According to r2SCAN+rVV10, tetragonal Fr2SbI5 in I4mm has an energy of formation of -1.06 eV per atom.

At the r2SCAN+U+rVV10 level, triclinic Cu2CrCl6 in P-1 shows an energy of formation of -1.02 eV per atom.

According to r2SCAN, monoclinic InCr5Se8 in Cm has an energy of formation of -0.79 eV per atom.

According to PET-OMAD-S (machine-learned potential), orthorhombic ZrTiCu in Imma has an energy of formation of -0.06 eV per atom.

According to r2SCAN, a substitutionally disordered alloy of V1.5Nb1.5B4 in Immm has an energy of formation of -0.81 eV per atom.

At the r2SCAN+rVV10 level, monoclinic TlAgHg2Cl6 in C2/c shows an energy of formation of -0.87 eV per atom.

At the r2SCAN level, RbY2Th6Al14Te2 in R-3m shows an energy of formation of -0.66 eV per atom.

According to r2SCAN-L, NbRh6Ga in P4/mmm (remark: doubtful: it includes the strain energy of another functional's geometry) has an energy of formation of -0.42 eV per atom.

According to r2SCAN+rVV10, monoclinic FeHfZrS5 in Pc has an energy of formation of -1.47 eV per atom.

At the r2SCAN level, TaAg2Al5 in I4/mmm shows an energy of formation of -0.14 eV per atom.

At the r2SCAN level, tetragonal Ca7Pt4Sn13 in P4/m shows an energy of formation of -0.69 eV per atom.

According to HSE06+D3, tetragonal Ag2BeGeTe4 in I-4 has an energy of formation of -0.16 eV per atom.

At the r2SCAN level, tetragonal LuRu4B4 in I4_1/acd shows an energy of formation of -0.52 eV per atom.

At the r2SCAN level, monoclinic Sr4SeS3 in C2/m shows an energy of formation of -2.44 eV per atom.

At the r2SCAN+rVV10 level, trigonal MoSn2S2Se4 in P3m1 shows an energy of formation of -0.44 eV per atom.

At the r2SCAN level, cubic Ba4AgTi3O12 in Im-3m shows an energy of formation of -2.83 eV per atom.

At the r2SCAN level, Ti12Sn3Sb in Pmmm shows an energy of formation of -0.37 eV per atom.

At the r2SCAN level, HfCu in P4/nmm shows an energy of formation of -0.15 eV per atom.

According to r2SCAN, monoclinic Nb3Mo2C in P2_1/m has an energy of formation of -0.26 eV per atom.

According to r2SCAN, triclinic SrBO3 in P1 has an energy of formation of -2.60 eV per atom.

At the PBEsol level, trigonal YbMn2Sb2 in P-3m1 (remark: not the ground state) shows an energy of formation of -0.12 eV per atom.

At the r2SCAN+rVV10 level, orthorhombic LaRhSe3 in Pnma shows an energy of formation of -1.44 eV per atom.

According to r2SCAN, tetragonal LaSc2Cu in P4/mmm has an energy of formation of -0.06 eV per atom.

At the r2SCAN+U level, tetragonal Li2NpPuF8 in I-4 shows an energy of formation of -3.82 eV per atom.

At the PET-MAD-S 1.6 (machine-learned potential) level, K2Na2HgAs2 in R-3m shows an energy of formation of -0.52 eV per atom.

At the r2SCAN level, tetragonal CaAg8 in I4/mmm shows an energy of formation of -0.05 eV per atom.

At the r2SCAN+rVV10 level, AuN2Te in P-1 shows an energy of formation of 0.00 eV per atom.

According to r2SCAN+rVV10, Li2Tl2GeTe4 in Fmm2 has an energy of formation of -0.54 eV per atom.

At the r2SCAN level, Co10Ni3Pt3 in Imm2 shows an energy of formation of -0.06 eV per atom.

According to r2SCAN, AlMo4N5 in Pm has an energy of formation of -0.69 eV per atom.

At the BEEF-vdW level, tetragonal La2Y2O in P4/mmm shows an energy of formation of -1.17 eV per atom.

At the r2SCAN+U+rVV10 level, monoclinic TlMnVCl6 in C2 shows an energy of formation of -1.46 eV per atom.